Simulation summary

When tetragonal BiAu2Sr2 [No. 127] is calculated with HSE06, the cell volume V (10 atoms) is 289.8 Å³.

We ran r²SCAN on monoclinic Mg4GeSe2S3 [No. 8] and found that its conventional cell volume (Z = 2) is 385.9 Å³.

We ran r2SCAN+rVV10 on PtTe [R-3m] and found that its cell volume (hexagonal axes, 12 atoms) is 276.7 Å³.

When hexagonal SnIn [No. 187] is calculated with PET-MAD-S 1.6 (machine-learned potential) (remark: doubtful: it relaxed to a cell whose proportions differ from the given one's by over 8%), the volume of the conventional unit cell (2 atoms) is 52.78 Å³.

When Nd3NiGa10 [Pmmm] is calculated with PBE, the unit cell volume is 280.7 Å³ and the number of formula units Z is 1.

When RuOF [P41212] is calculated with r²SCAN, the volume of the unit cell (Z = 4) is 136.2 Å³.

We ran r²SCAN on tetragonal Sn2Co5Ti5C3 [No. 139] and found that its cell volume V is 736.2 Å³ and its number of atoms in the cell is 60.

When cubic ordered Cd0.25Zn0.75O [No. 215] is calculated with r²SCAN, the unit-cell volume is 102.4 Å³ and the number of atoms in the cell is 8.

We ran r²SCAN on orthorhombic SnZnBaSe4 [No. 58] and found that its volume of the unit cell (Z = 4) is 858.5 Å³.

We ran PBE+U on orthorhombic MnLiO2 [No. 70] and found that its conventional cell volume (Z = 16) is 615.0 Å³.

When CsCl-type AlPd is calculated with TM, the conventional cell volume is 28.20 Å³ and the number of formula units Z is 1.

When hexagonal Ir3MgNp2 [No. 194] is calculated with r²SCAN, the unit-cell volume (12 atoms) is 219.6 Å³ and the volume per atom is 18.30 Å³.

When NiCo6Ag [P4/mmm] is calculated with r²SCAN, the unit cell volume is 93.27 Å³ and the number of formula units Z is 1.

When tetragonal Ga2PN [No. 115] is calculated with LDA, the cell volume is 60.51 Å³, the number of atoms in the cell is 4 and the volume per atom is 15.13 Å³.

When trigonal Zn2Pt2LaMg [No. 164] is calculated with vdW-DF2, the volume of the unit cell (6 atoms) is 127.6 Å³.

When hexagonal GdSH [No. 194] is calculated with HSE06, the volume of the conventional unit cell is 93.73 Å³ and the number of atoms in the cell is 6.

When orthorhombic Al2Ag3Ba [No. 63] is calculated with r²SCAN, the conventional cell volume (24 atoms) is 537.4 Å³.

We ran PBEsol on HfTiO4 [Pc] and found that its volume of the unit cell (12 atoms) is 128.0 Å³.

We ran r²SCAN on rhombohedral B7N5P2 [No. 160] and found that its conventional cell volume (hexagonal axes, Z = 3) is 312.3 Å³.

We ran r²SCAN on orthorhombic PbSi3CGe3 [No. 38] and found that its cell volume (16 atoms) is 308.7 Å³.

When trigonal GeBi3SbS7 [No. 156] is calculated with LDA, the cell volume is 276.8 Å³, the number of formula units Z is 1 and the volume per atom is 23.06 Å³.

When rhombohedral ZnSb2TiS6 [No. 146] is calculated with PBE, the unit cell volume (hexagonal axes) is 668.8 Å³ and the number of atoms in the cell is 30.

When trigonal Hf6Y2LaN9 [No. 162] is calculated with r²SCAN, the cell volume V is 230.0 Å³ and the number of formula units Z is 1.

When tetragonal CuAuMg4 [No. 97] is calculated with SOGGA11, the unit-cell volume is 239.4 Å³, the number of formula units Z is 2 and the volume per atom is 19.95 Å³.